Simulation summary

| formula | symmetry | theory | remark | total spin moment [μB/formula unit] |
|---|---|---|---|---|
| tetragonal In2 Pd8 Po1 | P4/mmm, no. 123 | r2SCAN | - | 0.00 |
| cubic GdCu₄Au intermetallic | F4̄3m, no. 216 | r2SCAN | - | 7.30 |
| tetragonal CoNiCu intermetallic | I4mm, no. 107 | PBEsol | another spin order may be lower | 2.20 |
| L21 ErCu₂In | - | PBEsol | other calculations of this phase find no net moment | 2.67 |
| triclinic potassium scandium selenide (KSc₁₇Se₂₅) | P1, no. 1 | r2SCAN | - | 0.00 |
| cubic thallium copper molybdenum fluoride (Tl₂CuMoF₆) | Fm3̄m, no. 225 | HSE06 | - | 0.00 |
| Zr2VSe6 | R-3 | MS-B86bl | another spin order may be lower | 1.16 |
| MnRhNiIn | Pmmm | WC | another spin order may be lower | 4.55 |
| BaMgFe4O7 | Cc | r²SCAN+U | - | 0.00 |
| orthorhombic strontium nickel oxide (SrNi₂O₃) | Pmmn, no. 59 | r2SCAN | - | 0.00 |
| FeMnS3 | P21/m | r2SCAN | other calculations of this phase find no net moment | 4.15 |
| tetragonal Hf₄MnFe₃ intermetallic | P4/mmm, no. 123 | r²SCAN+SOC | - | 0.43 |
| trigonal As2 Mo1 Te2 | P3m1, no. 156 | HSE06 | - | 0.00 |
| trigonal zirconium carbide (Zr₃C) | P3̄m1, no. 164 | r2SCAN | - | 0.00 |
| cubic TiAlCo₄ intermetallic | F4̄3m, no. 216 | PBEsol | doubtful: two programs disagree under PBEsol | 1.61 |
| cation-ordered rock-salt lithium orthoniobate | - | r2SCAN | - | 0.00 |
| tetragonal actinium rhodium germanide (AcRhGe₃) | I4mm, no. 107 | r2SCAN | - | 0.00 |
| cubic Ge15 O48 Ru1 Sr16 | Fm3̄m, no. 225 | r²SCANh | the magnetic order is undecided | 2.00 |
| Mg2Mn3O8 | Pmn21 | PBE+U | - | 9.00 |
| C15 HfV₂ | - | rev-vdW-DF2 | - | 0.00 |
| tetragonal Ta₂RuFe intermetallic | P4/mmm, no. 123 | PBE | another spin order may be lower | 1.40 |
| trigonal Pt₅Ag₇ intermetallic | P3̄m1, no. 164 | r²SCAN+D4 | - | 0.00 |
| monoclinic Ge3 Ni2 O8 | C2/m, no. 12 | r²SCAN+U | - | 0.00 |
| Zn3BeTe4 | P-43m | r²SCAN+rVV10 | - | 0.00 |